C28H26CuN4O10 [P-1, No. 2] was studied in r2SCAN+rVV10, where its cell volume V (Z = 1) equals 666.5 Å³ and its volume per atom equals 9.660 Å³.